Calculated properties

| Formula | Symmetry | Functional | Remark | Magnetic moment [μB per formula unit] |
|---|---|---|---|---|
| MnTaF7 | No. 11 | r²SCAN | another spin order may be lower | 5.00 |
| Zn2SnGeN4 | No. 7 | r2SCAN+rVV10 | - | 0.00 |
| BaTc2P2 | No. 139 | r²SCAN | the magnetic order is undecided | 0.58 |
| KVO(PO4) | Pna21 | r2SCAN+U | the magnetic order is undecided | 1.00 |
| Sr2AcCu3O6 | C2/m | r2SCAN+rVV10 | - | 0.00 |
| SrFeRuO6 | No. 162 | PBEsol | doubtful: the run may have ended in a false, metastable or unconverged electronic or spin state; another spin order may be lower | 2.81 |
| cubic antiperovskite Ba3SnO | - | r2SCAN+rVV10 | - | 0.00 |
| Pd2SCl2 | No. 141 | r2SCAN+rVV10 | - | 0.00 |
| GeF4 | I-43m | r2SCAN+rVV10 | - | 0.00 |
| Sr23BeHf4O32 | No. 8 | r2SCAN0 | - | 0.00 |
| NdAuPb | No. 194 | WC | another spin order may be lower | 3.68 |
| Sc3SnB | No. 221 | r2SCAN+rVV10 | - | 0.00 |
| Ca8GaSn2 | No. 12 | r²SCAN | - | 1.83 |
| Ti2NbSi | No. 63 | PBEsol | - | 0.00 |
| CaCeAlSiO6 | R3 | r2SCAN+U | the magnetic order is undecided | 1.0 |
| CsHoZnTe3 | No. 63 | r²SCAN | 4f moments left out | 0.00 |